r²SCAN predicts that In₂Mg₂Ca₂Sr [R3̄m] has an ωp of 1.94 eV, a Fermi-surface rms average of vF of 4.31 ×10⁵ m/s, a ρ·λ of 60.5 ×10⁻¹⁶ Ω m², a plasma frequency along the direction where it is lowest of 1.85 eV, a maximum Drude plasma frequency of 1.98 eV and an electrical resistivity times electron mean free path (ρ·λ) for transport along the best axis of 57.7 ×10⁻¹⁶ Ω m².

r²SCAN gives Pd₅LaAs₂ [Immm] an ωp of 2.97 eV, a Fermi-surface rms average of vF of 3.35 ×10⁵ m/s, a ρ·λ of 19.9 ×10⁻¹⁶ Ω m², a plasma frequency along the direction where it is lowest of 2.84 eV, a maximum Drude plasma frequency of 3.20 eV and an electrical resistivity times electron mean free path (ρ·λ) for transport along the best axis of 16.7 ×10⁻¹⁶ Ω m².

r2SCAN+rVV10 predicts that VNb₂TaSe₈ [R3m] has an ωp of 1.42 eV, a Fermi-surface rms average of vF of 2.26 ×10⁵ m/s, a ρ·λ of 63.4 ×10⁻¹⁶ Ω m², a plasma frequency along the direction where it is lowest of 0.41 eV, a maximum Drude plasma frequency of 1.72 eV and an electrical resistivity times electron mean free path (ρ·λ) for transport along the best axis of 43.3 ×10⁻¹⁶ Ω m².

r²SCAN gives GaAgRhLa₂ [P2₁/m] an ωp of 2.86 eV, a Fermi-surface rms average of vF of 3.13 ×10⁵ m/s, a ρ·λ of 20.9 ×10⁻¹⁶ Ω m², a plasma frequency along the direction where it is lowest of 2.45 eV, a maximum Drude plasma frequency of 3.18 eV and an electrical resistivity times electron mean free path (ρ·λ) for transport along the best axis of 17.7 ×10⁻¹⁶ Ω m².

r²SCAN gives MgTiCu2 [P4/mmm] an ωp of 4.08 eV, a Fermi-surface rms average of vF of 4.24 ×10⁵ m/s, a ρ·λ of 13.9 ×10⁻¹⁶ Ω m², a plasma frequency along the direction where it is lowest of 3.92 eV, a maximum Drude plasma frequency of 4.15 eV and an electrical resistivity times electron mean free path (ρ·λ) for transport along the best axis of 12.7 ×10⁻¹⁶ Ω m².

r²SCAN gives Sc2MgPt4In [P4/mmm] an ωp of 6.25 eV, a Fermi-surface rms average of vF of 7.43 ×10⁵ m/s, a ρ·λ of 9.72 ×10⁻¹⁶ Ω m², a plasma frequency along the direction where it is lowest of 5.71 eV, a maximum Drude plasma frequency of 6.50 eV and an electrical resistivity times electron mean free path (ρ·λ) for transport along the best axis of 9.60 ×10⁻¹⁶ Ω m².

r²SCAN predicts that SnGa₅Ca₂ [Cmcm] has an ωp of 3.26 eV, a Fermi-surface rms average of vF of 5.49 ×10⁵ m/s, a ρ·λ of 27.2 ×10⁻¹⁶ Ω m², a plasma frequency along the direction where it is lowest of 2.91 eV, a maximum Drude plasma frequency of 3.87 eV and an electrical resistivity times electron mean free path (ρ·λ) for transport along the best axis of 21.0 ×10⁻¹⁶ Ω m².

r2SCAN+rVV10 predicts that Ba2CuAsP [Pmmn] has an ωp of 2.31 eV, a Fermi-surface rms average of vF of 4.30 ×10⁵ m/s, a ρ·λ of 41.6 ×10⁻¹⁶ Ω m², a plasma frequency along the direction where it is lowest of 0.97 eV, a maximum Drude plasma frequency of 3.59 eV and an electrical resistivity times electron mean free path (ρ·λ) for transport along the best axis of 18.4 ×10⁻¹⁶ Ω m².

r2SCAN+rVV10 predicts that CrBiTe₂ [R3̄m] has an ωp of 4.24 eV, a Fermi-surface rms average of vF of 8.56 ×10⁵ m/s, a ρ·λ of 24.4 ×10⁻¹⁶ Ω m², a plasma frequency along the direction where it is lowest of 0.36 eV, a maximum Drude plasma frequency of 5.19 eV and an electrical resistivity times electron mean free path (ρ·λ) for transport along the best axis of 16.3 ×10⁻¹⁶ Ω m².

r²SCAN gives Ru₅Nb₆Ta [Cmmm] an ωp of 3.70 eV, a Fermi-surface rms average of vF of 2.96 ×10⁵ m/s, a ρ·λ of 12.0 ×10⁻¹⁶ Ω m², a plasma frequency along the direction where it is lowest of 3.17 eV, a maximum Drude plasma frequency of 4.16 eV and an electrical resistivity times electron mean free path (ρ·λ) for transport along the best axis of 9.82 ×10⁻¹⁶ Ω m².

r²SCAN predicts that Ru₄Zr₅Sc [P4/mmm] has an ωp of 2.92 eV, a Fermi-surface rms average of vF of 3.75 ×10⁵ m/s, a ρ·λ of 24.1 ×10⁻¹⁶ Ω m², a plasma frequency along the direction where it is lowest of 2.39 eV, a maximum Drude plasma frequency of 3.16 eV and an electrical resistivity times electron mean free path (ρ·λ) for transport along the best axis of 21.1 ×10⁻¹⁶ Ω m².

r²SCAN predicts that MgZr5In4 [P4/mmm] has an ωp of 4.11 eV, a Fermi-surface rms average of vF of 4.65 ×10⁵ m/s, a ρ·λ of 14.6 ×10⁻¹⁶ Ω m², a plasma frequency along the direction where it is lowest of 2.41 eV, a maximum Drude plasma frequency of 4.73 eV and an electrical resistivity times electron mean free path (ρ·λ) for transport along the best axis of 11.2 ×10⁻¹⁶ Ω m².

r²SCAN gives PtPd₄Ni [C2/m] an ωp of 5.71 eV, a Fermi-surface rms average of vF of 4.13 ×10⁵ m/s, a ρ·λ of 7.99 ×10⁻¹⁶ Ω m², a plasma frequency along the direction where it is lowest of 4.86 eV, a maximum Drude plasma frequency of 6.52 eV and an electrical resistivity times electron mean free path (ρ·λ) for transport along the best axis of 6.10 ×10⁻¹⁶ Ω m².

r²SCAN predicts that Al₆Zr₂Sc [P6/mmm] has an ωp of 4.31 eV, a Fermi-surface rms average of vF of 6.21 ×10⁵ m/s, a ρ·λ of 16.9 ×10⁻¹⁶ Ω m², a plasma frequency along the direction where it is lowest of 2.60 eV, a maximum Drude plasma frequency of 6.50 eV and an electrical resistivity times electron mean free path (ρ·λ) for transport along the best axis of 7.97 ×10⁻¹⁶ Ω m².

r²SCAN predicts that orthorhombic Cu₂GeSe₃ has an ωp of 1.20 eV, a Fermi-surface rms average of vF of 3.17 ×10⁵ m/s, a ρ·λ of 118 ×10⁻¹⁶ Ω m², a plasma frequency along the direction where it is lowest of 0.83 eV, a maximum Drude plasma frequency of 1.65 eV and an electrical resistivity times electron mean free path (ρ·λ) for transport along the best axis of 65.7 ×10⁻¹⁶ Ω m².

r²SCAN gives Zn₈Cu₂Pt [Imm2] an ωp of 6.45 eV, a Fermi-surface rms average of vF of 9.42 ×10⁵ m/s, a ρ·λ of 11.8 ×10⁻¹⁶ Ω m², a plasma frequency along the direction where it is lowest of 5.39 eV, a maximum Drude plasma frequency of 7.22 eV and an electrical resistivity times electron mean free path (ρ·λ) for transport along the best axis of 9.95 ×10⁻¹⁶ Ω m².

r²SCAN predicts that Zn₆AuRhBa₂ [Fm3̄m] has an ωp of 2.53 eV, a Fermi-surface rms average of vF of 3.78 ×10⁵ m/s and a ρ·λ of 35.1 ×10⁻¹⁶ Ω m².

r2SCAN+U+rVV10 predicts that V₂InCl₆ [P3̄1m] has an ωp of 0.58 eV, a Fermi-surface rms average of vF of 2.81 ×10⁵ m/s, a ρ·λ of 439 ×10⁻¹⁶ Ω m², a plasma frequency along the direction where it is lowest of 0.53 eV, a maximum Drude plasma frequency of 0.60 eV and an electrical resistivity times electron mean free path (ρ·λ) for transport along the best axis of 426 ×10⁻¹⁶ Ω m².

r2SCAN+rVV10 predicts that V₂USe₆ [C2/m] has an ωp of 0.81 eV, a Fermi-surface rms average of vF of 1.00 ×10⁵ m/s, a ρ·λ of 80.3 ×10⁻¹⁶ Ω m², a plasma frequency along the direction where it is lowest of 0.15 eV, a maximum Drude plasma frequency of 1.37 eV and an electrical resistivity times electron mean free path (ρ·λ) for transport along the best axis of 28.5 ×10⁻¹⁶ Ω m².

r2SCAN+rVV10 gives La₅PTe₄ [I4/mmm] an ωp of 3.73 eV, a Fermi-surface rms average of vF of 5.76 ×10⁵ m/s, a ρ·λ of 21.3 ×10⁻¹⁶ Ω m², a plasma frequency along the direction where it is lowest of 2.74 eV, a maximum Drude plasma frequency of 4.13 eV and an electrical resistivity times electron mean free path (ρ·λ) for transport along the best axis of 17.5 ×10⁻¹⁶ Ω m².

r²SCAN gives BiPdSe [P213] an ωp of 2.84 eV, a Fermi-surface rms average of vF of 4.05 ×10⁵ m/s and a ρ·λ of 28.0 ×10⁻¹⁶ Ω m².

r²SCAN gives CuRhLa₂As₂O₂ [P4̄m2] an ωp of 3.56 eV, a Fermi-surface rms average of vF of 4.72 ×10⁵ m/s, a ρ·λ of 19.6 ×10⁻¹⁶ Ω m², a plasma frequency along the direction where it is lowest of 0.49 eV, a maximum Drude plasma frequency of 4.34 eV and an electrical resistivity times electron mean free path (ρ·λ) for transport along the best axis of 13.2 ×10⁻¹⁶ Ω m².

r2SCAN+U gives CrAg₃Br₂F₆ [P1̄] an ωp of 1.02 eV, a Fermi-surface rms average of vF of 1.62 ×10⁵ m/s, a ρ·λ of 81.7 ×10⁻¹⁶ Ω m², a plasma frequency along the direction where it is lowest of 0.70 eV, a maximum Drude plasma frequency of 1.30 eV and an electrical resistivity times electron mean free path (ρ·λ) for transport along the best axis of 53.2 ×10⁻¹⁶ Ω m².

r²SCAN gives La3Ni2In7 [Cmmm] an ωp of 3.34 eV, a Fermi-surface rms average of vF of 4.35 ×10⁵ m/s, a ρ·λ of 20.1 ×10⁻¹⁶ Ω m², a plasma frequency along the direction where it is lowest of 1.93 eV, a maximum Drude plasma frequency of 3.89 eV and an electrical resistivity times electron mean free path (ρ·λ) for transport along the best axis of 15.0 ×10⁻¹⁶ Ω m².